Crystal & Space group & Functional & Remark & Result \\
\hline
Tl2Hg3Se4 & C2/c & r²SCAN & - & conventional cell volume 1054 Å³; number of atoms in the cell 36 \\
Ga$_2$AlAsSe$_3$ & Cm & r²SCAN & - & unit-cell volume 344.1 Å³; number of atoms in the cell 14; volume per atom 24.58 Å³ \\
Tb$_4$HfAl$_{15}$ intermetallic & R$\bar{3}$m & r²SCAN & - & cell volume (hexagonal axes, 60 atoms) 1120 Å³ \\
K2HgGeTe4 & I-42m & HSE06 & - & cell volume V 551.4 Å³; number of atoms in the cell 16; volume per atom 34.46 Å³ \\
Pd$_3$Zn$_2$Al intermetallic & Cmmm & SOGGA & - & cell volume (Z = 2) 164.7 Å³ \\
Ti2Ta & P3m1 & r2SCAN+rVV10 & doubtful: this method may have relaxed the cell to another structure than the given one & cell volume V (12 atoms) 207.8 Å³; volume per atom 17.32 Å³ \\
aluminum niobium oxide Al$_3$NbO$_7$ & Pnma & r2SCAN+D3(BJ)-ATM & - & unit cell volume 550.4 Å³; number of formula units Z 4; volume per atom 12.51 Å³ \\
Sc3TiPd4 & I4/mmm & r²SCAN & - & cell volume 278.9 Å³; number of formula units Z 2 \\
Mn$_4$P$_6$ON$_{12}$ & I$\bar{4}$3m & r²SCAN & - & unit cell volume (Z = 2) 540.0 Å³ \\
dipalladium silicide & Fm$\bar{3}$m & rSCAN & - & cell volume V 184.4 Å³; number of atoms in the cell 12; volume per atom 15.37 Å³ \\
Heusler MnRh$_2$Si & - & HSE06 & - & conventional cell volume (Z = 4) 210.8 Å³; volume per atom 13.17 Å³ \\
hafnium thallium aluminum nitride Hf$_8$Tl$_2$Al$_2$N$_5$ & P$\bar{3}$m1 & GGA-PBEsol & - & conventional cell volume 261.8 Å³; number of formula units Z 1; volume per atom 15.40 Å³ \\
Zn6WO8 & Fm-3m & SevenNet-l3i5 (machine-learned potential) & - & unit-cell volume (60 atoms) 665.2 Å³; volume per atom 11.09 Å³ \\
Ni3IrSi2 & Pmc21 & r²SCAN & - & volume of the conventional unit cell (Z = 2) 138.7 Å³; volume per atom 11.56 Å³ \\
LaW$_2$Al$_4$ intermetallic & I4/mmm & optB88-vdW & - & cell volume (14 atoms) 255.3 Å³; volume per atom 18.24 Å³ \\
lithium cadmium antimonide LiCdSb & F$\bar{4}$3m & r²SCAN & - & unit cell volume 298.5 Å³; number of formula units Z 4 \\
La$_6$CO$_5$ & C2/m & GGA-PBEsol & - & conventional cell volume 411.7 Å³; number of atoms in the cell 24 \\
In$_3$As$_2$Sb & P6$_3$mc & GGA-PBEsol & - & unit cell volume (12 atoms) 363.5 Å³ \\
Hf2CSb & R-3m & r²SCAN & - & volume of the unit cell (hexagonal axes) 211.2 Å³; number of atoms in the cell 12 \\
AgCu$_2$ intermetallic & I4/mmm & CHGNet 0.3.0 (machine-learned potential) & doubtful: it relaxed to a cell whose proportions differ from the given one's by over 8% & unit cell volume 83.61 Å³; number of atoms in the cell 6; volume per atom 13.94 Å³ \\
cesium chromium molybdenum fluoride Cs$_3$CrMoF$_9$ & R3m & GGA-PBE & - & cell volume (hexagonal axes, Z = 3) 857.6 Å³ \\
CdZnSnSe4 & I-4 & r2SCAN+rVV10 & - & unit-cell volume 374.9 Å³; number of formula units Z 2 \\
InGa$_3$Te$_2$Se$_2$ & P3m1 & SevenNet-0+D3(BJ) (machine-learned potential) & - & unit-cell volume 226.2 Å³; number of atoms in the cell 8 \\
sodium dichromate(VI) & P$\bar{1}$ & r²SCAN & - & unit-cell volume (44 atoms) 623.0 Å³ \\
CaZn intermetallic & Pm$\bar{3}$m & PET-OMat-S (machine-learned potential) & - & conventional cell volume (2 atoms) 50.13 Å³ \\
CaPdAg intermetallic & Imma & GGA-PBEsol & - & conventional cell volume (12 atoms) 234.8 Å³ \\
titanium tungsten nitride Ti$_2$WN$_3$ & C2/m & PET-OMat-S (machine-learned potential) & - & volume of the conventional unit cell 117.7 Å³; number of atoms in the cell 12 \\
ZrTeSe$_2$S$_2$ & P$\bar{1}$ & rVV10 & - & volume of the conventional unit cell (12 atoms) 311.2 Å³ \\
Na2SO3 & P-3 & r²SCAN & - & volume of the unit cell (Z = 2) 155.8 Å³; volume per atom 12.98 Å³ \\
WCoNi$_2$ intermetallic & I$\bar{4}$m2 & r²SCAN & - & conventional cell volume 92.64 Å³; number of formula units Z 2 \\
barium magnesium iridium hydride BaMg$_2$IrH$_8$ & Pmmm & r²SCAN & - & volume of the conventional unit cell 139.6 Å³; number of formula units Z 1 \\
Ho$_3$CBi & Pm$\bar{3}$m & r2SCAN+rVV10 & - & unit cell volume (5 atoms) 114.0 Å³ \\